## Ge–Zn0.625Mg0.375S0.6875Se0.3125 heterointerface (substrate: GaAs(110))
HSE06+SOC results
remark: this method failed a lab check: barrier for electrons
electron barrier from the first layer into the second: 0.099 eV

## Cs4PmAc3S8 (space group R-3m)
r²SCAN+rVV10 results
hole mass (in the ab plane): 1.8 m_e
hole mass (along c): 2.4 m_e

## AgGaS2 (101) [I-42d]/SrZrO3 (100) [Pm-3m]
r²SCAN+rVV10 results
work of separation: 1.20 J/m²
shortest distance across: 1.86 Å
interface dipole: 2.30 eV

## La2Ir2Si2B (space group C2/m)
r2SCAN meta-GGA results
states at the Fermi level: 0.35 per eV per atom